Formula; Space group; Functional; Result
Co3OF5; Amm2; r²SCAN+U shifted to the HSE06 gap; "direct absorption edge (α = 10 μm⁻¹) 3.11 eV; α_dir(589 nm) 0.00 per μm"
Li4ScF7; F-43m; r²SCAN shifted to the HSE06 gap; "direct absorption edge (α = 10 μm⁻¹) 9.69 eV; α_dir(589 nm) 0.00 per μm; ideal solar cell efficiency for a 0.5 μm thick absorber with direct absorption only 0.0 %"
Tl₂AgGaF₆; Fm3̄m; r²SCAN shifted to the HSE06 gap; "direct absorption edge (α = 10 μm⁻¹) 6.01 eV; α_dir(589 nm) 0.00 per μm; ideal solar cell efficiency for a 0.5 μm thick absorber with direct absorption only 0.0 %"
AgAuBr₂F₃; P1̄; r²SCAN shifted to the HSE06 gap; "direct absorption edge (α = 10 μm⁻¹) 1.55 eV; ideal solar cell efficiency for a 0.5 μm thick absorber with direct absorption only 29.9 %"